Computed values

A Sr atom occupying a Hf lattice site (SrHf) in hafnium(IV) oxide in Pca21, #29 was studied in PBE0, where its (0/2-) CTL above the VBM equals 1.57 eV.

A K atom occupying a Ba lattice site (KBa) in Ba4MgSi2N6 in Fddd, #70 (on the 16g position, fractional coordinates 0.12, 0.12, 0.47) was studied in r2SCAN with HSE06 band edges (remark: further charges may be stable), where its (0/1-) CTL above the VBM equals 0.46 eV and its (0/1-) CTL below the CBM equals 2.10 eV.

A S atom occupying a N lattice site (SN) in strontium nitride fluoride in Fd-3m, #227 was studied in hybrid DFT (HSE06), where its (1+/0) CTL above the VBM equals 2.44 eV and its (1+/0) CTL below the CBM equals 0.01 eV.

Within hybrid DFT (HSE06), Te on Bi's site in Ti2Ni2AlBi in I-42d is found to have a (1+/0) CTL above the VBM of 0.65 eV and a (1+/0) CTL below the CBM of 0.01 eV.

The O vacancy (VO) in beta-hafnium molybdate in C2/c, #15 (frac. coords [0.13, 0.46, 0.66], Wyckoff symbol 8f) was studied in hybrid DFT (HSE06) (remark: further charges may be stable), where its (2+/1+) CTL above the VBM equals 2.47 eV and its (2+/1+) CTL below the CBM equals 1.90 eV.

The Ge vacancy (VGe) in cubic indium digermanate was studied in r2SCAN with HSE06 band edges, where its (0/2-) CTL above the VBM equals 2.29 eV, its (0/2-) CTL below the CBM equals 0.80 eV, its (2-/4-) CTL above the VBM equals 2.78 eV and its (2-/4-) CTL below the CBM equals 0.31 eV.

The O vacancy (Vac_O) in strontium metavanadate in C2/m, #12 (4i site at (0.02, 0, 0.68)) was studied in hybrid DFT (HSE06) (remark: further charges may be stable; The perfect crystal gains by a distortion that a defect or a carrier set off in another calculation, so it is probably unstable at 0 K, and these numbers are for the undistorted form), where its (2+/1+) CTL above the VBM equals 1.81 eV and its (2+/1+) CTL below the CBM equals 2.19 eV.

Within hybrid DFT (HSE06), Cr on Zr's site in CaZrV2O8 in I-4m2 is found to have a (0/1-) CTL above the VBM of 1.33 eV, a (0/1-) CTL below the CBM of 2.65 eV, a (1-/2-) CTL above the VBM of 3.50 eV and a (1-/2-) CTL below the CBM of 0.48 eV.